DFT results

We ran LDA against the same mixture on BaGeB2O6 (R-3, rhombohedral) (compare: mixture) and found that its energy above the competing phase assemblage in the local-density approximation is 43 meV atom⁻¹.
When Na2KSb (Fm-3m, cubic) (compare: mixture) is calculated with LDA against the same mixture, the energy above the competing phase assemblage in the local-density approximation is -16 meV atom⁻¹.
We ran LDA against the same mixture on Al5C3N (P63mc, hexagonal) (compare: mixture) and found that its energy above the competing phase assemblage in the local-density approximation is 52 meV atom⁻¹.
We ran LDA against the same mixture on solid hydrogen peroxide (H2O2) (compare: mixture) and found that its energy above the competing phase assemblage in the local-density approximation is 235 meV atom⁻¹.